Calculated properties

crystal & symmetry & case & functional & result \\
\hline
monoclinic RbTaO3 & - & - & r²SCAN & hole effective mass along the b axis 5.2 m0; hole effective mass m_h* at 2° from [001] 17 m0; m_h* (2° from a*) 30 m0 \\
V4Ge2C & No. 55 & - & r²SCAN & real part of the relative permittivity at 633 nm 3.4; imaginary relative permittivity (2nk) at 633 nm 27 \\
ordered ScSe0.5S0.5 & No. 187 & spin-orbit: if heavy & r²SCAN & phonon contribution to the resistivity at room temperature along the best-conducting axis 28.48 μΩ-cm; electrical resistivity anisotropy ratio (max/min) 1.38; ρ_ph(77 K) from Ziman's formula (r2SCAN, with any SOC correction) 4.14 μΩ-cm; (1/ρ)(dρ/dT) of the phonon-limited resistivity at room temperature in r2SCAN with any SOC correction 0.380 % per K; electron transport relaxation time τ_tr at room temperature (Drude model, r2SCAN, incl. any SOC correction) 12.5 fs; bare plasma frequency from the r2SCAN functional, after any correction for spin-orbit effects 3.34 eV \\
SrC4O4 & I4/mcm & wavelength: 213, thickness: 1200, diameter: 40, bias: 3, gap: HSE06, bands: semilocal & a photodiode's simulation (drift-diffusion, with HSE06's gap and AMSET on r2SCAN's bands) & saturation current density J_sat 37.7 A/cm² \\